Calculated properties

DFT (PBEsol) predicts that diiron silicide (Fe2Si) (P-3m1) has a cell volume (Z = 2) of 62.43 Å³.
r2SCAN+rVV10 gives GaBNSb (P3m1) a unit cell volume of 184.6 Å³ and a number of atoms in the cell of 12.
MS1 predicts that Zr3Ga (P63/mmc) has a conventional cell volume of 164.6 Å³, a number of formula units Z of 2 and a volume per atom of 20.57 Å³.
PET-MAD-S 1.6 (machine-learned potential) predicts that SrCaSn6 (R-3m) has a unit cell volume (hexagonal axes) of 1368 Å³ and a number of formula units Z of 6.